Computed values

DFT (PBE) predicts that monoclinic GeSi5N8 [Pm, monoclinic] has a unit-cell volume of 153.2 Å³ and a number of formula units Z of 1.